Reported measurements

Experiments find that Rh (Fm-3m, fcc) has a Sommerfeld coefficient of 4.7 mJ/(mol K²).